Simulation summary

Zr-Mg-Ga compound ZrMg2Ga (I4/mmm, No. 139) by PET-OMAD-S (machine-learned potential) → volume of the unit cell 160.5 Å³, number of formula units Z 2
scrutinyite (PbO2) by BEEF-vdW → volume of the unit cell (Z = 4) 175.3 Å³
Ti8O13 (titanium oxide) (R-3, No. 148) by vdW-DF2 → volume of the unit cell (hexagonal axes, 63 atoms) 774.6 Å³
FrGdV2O7 (francium gadolinium vanadium oxide) (R3m, No. 160) by r²SCAN → volume of the unit cell (hexagonal axes) 678.1 Å³, number of atoms in the cell 33
CdSnSb2 (cadmium tin antimonide) (I-42d, No. 122) by HSE → volume of the unit cell (Z = 4) 556.0 Å³
Rh-Ag-Cu compound RhAgCu2 (P3m1, No. 156) by r²SCAN → volume of the unit cell (4 atoms) 54.52 Å³
Sr2Zn2In2GaSn3 (C2, No. 5) by rev-vdW-DF2 → volume of the unit cell (Z = 2) 543.4 Å³
AlGeTe (R-3m) by r2SCAN+rVV10 → volume of the unit cell (hexagonal axes, Z = 6) 506.0 Å³
Ga4Al3P2As5 (Imm2, No. 44) by GFN1-xTB (tight binding) → volume of the unit cell (Z = 2) 632.0 Å³
Ge3Si (Pmc21) by r²SCAN → volume of the unit cell 176.2 Å³, number of formula units Z 2, volume per atom 22.03 Å³
ScInN2 (P4/mmm) by GGA-PBE → volume of the unit cell (4 atoms) 49.36 Å³
RbLuHfO4 (rubidium lutetium hafnium oxide) (C2/m, No. 12) by r²SCAN → volume of the unit cell (28 atoms) 447.2 Å³
Mg4ZnHgO6 (C2/m) by MACE-MPA-0 (machine-learned potential) → volume of the unit cell 255.7 Å³, number of atoms in the cell 24
Ru-Cu-Ni-Al compound Ru4Cu2NiAl7 (C2/m, No. 12) by GGA-PBEsol → volume of the unit cell 360.1 Å³, number of atoms in the cell 28
Y2Co2RhGe (yttrium cobalt rhodium germanide) (C2/m, No. 12) by vdW-DF3-opt2 → volume of the unit cell (12 atoms) 192.9 Å³
Lu2WO6 (lutetium tungsten oxide) (P2/c, No. 13) by r²SCAN → volume of the unit cell (Z = 4) 429.1 Å³
MgZn2Te3 (magnesium zinc telluride) (P-3m1, No. 164) by GGA-PBEsol → volume of the unit cell 142.7 Å³, number of atoms in the cell 6
ZrWS8 (P422) by PET-OMat-S (machine-learned potential) → volume of the unit cell 190.3 Å³, number of atoms in the cell 10
CsNa3U4Mo2O20 (P-1, No. 2) by r2SCAN+rVV10 → volume of the unit cell 475.5 Å³, number of formula units Z 1
hexagonal CrSi2 by LAK → volume of the unit cell 105.5 Å³, number of formula units Z 3, volume per atom 11.72 Å³
La3Ni2N3Sb2 (I4/mmm, No. 139) by HSE03 → volume of the unit cell (Z = 2) 361.9 Å³, volume per atom 18.09 Å³
Y2NiGe2 (C2/m) by PET-OMat-S (machine-learned potential) → volume of the unit cell 398.9 Å³, number of atoms in the cell 20, volume per atom 19.94 Å³
RuCoPtRh (P4mm) by GGA-PBEsol → volume of the unit cell (4 atoms) 52.33 Å³, volume per atom 13.08 Å³
CrS (P21/c) by HSE → volume of the unit cell 139.5 Å³, number of atoms in the cell 8, volume per atom 17.44 Å³